Simulation summary

Task: estimate the HSE06 result for ordered In0.5Ga0.5Te (R3m, No. 160).
Answer: theoretical E_gap 1.07 eV

Q: What does PBEsol+DMFT give for CaPdN (P42/mmc)?
A: The largest screened d-shell local moment in the paramagnetic phase is 0.047 Bohr magnetons, the largest unscreened (instantaneous) d-shell local moment is 0.826 Bohr magnetons and the quasiparticle mass enhancement is 1.056.

Q: What does r2SCAN+rVV10 give for TcTl2Cl4F2 (C2/m, No. 12)?
A: The Vzz(Tl) is 4.12 ×10²¹ V/m², the (Vxx − Vyy)/Vzz at the Tl site is 0.94, the Vzz(Tc) is -8.07 ×10²¹ V/m², the (Vxx − Vyy)/Vzz at the Tc site is 0.02, the absolute value of the nuclear quadrupole coupling constant of technetium is 25.2 MHz and the highest Tc NQR frequency is 4.19 MHz.

Task: estimate the r2SCAN+rVV10 result for HfB2O5 (P21/c).
Answer: isotropic modulus of rigidity 150 GPa, effective isotropic Young modulus Y 374 GPa, isotropic Poisson ratio ν 0.245, elastic tensor component C11 426 GPa, elastic tensor component C12 150 GPa and elastic tensor component C13 114 GPa

Task: estimate the r²SCAN result for laurionite-type strontium hydroxide iodide.
Answer: absolute value of the nuclear quadrupole coupling constant of oxygen 8.13 MHz, highest O NQR frequency 2.44 MHz, Vzz(H) 4.50 ×10²¹ V/m², (Vxx − Vyy)/Vzz at the H site 0.01, absolute value of the nuclear quadrupole coupling constant of hydrogen 0.311 MHz and highest H NQR frequency 0.234 MHz

Task: estimate the r²SCAN result for Cs2LiLaB2O6 (Pbcm, No. 57).
Answer: energy above the convex hull 0.0 meV/atom, cohesive energy per atom 5.74 eV atom⁻¹ and mass density 4.59 g/cc

Task: estimate the r2SCAN+SOC result for electrons in Zr3Pt4Sb4 (I-42m) (remark: The undoped crystal's own electrons and holes change the coefficient by 10 μV/K or more up to 10¹⁸ per cm³ at 900 K, and the second set's often at heavier doping and lower temperature too. Those values hang on the gap, and on giving electrons and holes the same relaxation time. HSE06 gives these bands a gap of 1.31 eV).
Answer: thermopower S with 1e+18 carriers/cm³ at 300 K -484 uV/K, thermopower S with 1e+19 carriers/cm³ at 300 K -291 uV/K, thermopower S with 1e+20 carriers/cm³ at 300 K -141 uV/K and thermopower S with 1e+21 carriers/cm³ at 300 K -65 uV/K

Task: estimate the perturbation theory (r2SCAN) result for Cd3Te2S (P3m1, No. 156).
Answer: ε∞ used in AMSET 7.2

Q: What does r²SCAN give for gamma2-Mn5Al8 (R3m)?
A: The square root of the per-axis mean-square displacement (MSD) of Mn at 298 K is 0.076 Å and the square root of the per-axis mean-square displacement (MSD) of Al at 298 K is 0.088 Å.

Q: What does LDA give for SnInAg (P42/mmc, No. 131)?
A: The min. optical phonon freq. at Γ (imag. as negative) is 47.17 cm^-1.

Task: estimate the PBEsol result for a neutral tellurium interstitial in La2AsTe (P4/mmm, No. 123) (cell size N_atoms = 32).
Answer: density of states N(E) averaged over approximately EF ± 0.4 eV 0.454 states/eV per atom

Q: What does r²SCAN give for beta-lithium phosphate (at T = 300 K)?
A: The frequency below which phonons contribute 50% of κL is 97 cm^-1 and the frequency below which phonons contribute 90% of κL is 182 cm^-1.

Q: What does r²SCAN give for Pr4K5Si4O16F (I-4, No. 82)?
A: The electron Fröhlich coupling constant is 3.20, the stabilisation energy of the electron polaron is 182 meV and the average energy of the polar longitudinal-optic modes is 54 meV.

Task: estimate the r2SCAN+rVV10 with HSE06 band edges result for Fm-3m KF(100) on P-3m1 La2O2S(01-11).
Answer: VBO (KF − La2O2S) -3.93 eV and CBO (KF − La2O2S) 0.387 eV

Task: estimate the LDA result for a sheet of AlPSiS (P3m1) (3 layers).
Answer: cleavage energy 0.18 J/m^2

Task: estimate the r²SCAN result for the Mössbauer signal from 121Sb nuclei in NbZrGe2Sb2 (P4mm, No. 99).
Answer: average isomer shift relative to InSb 0.53 mm/s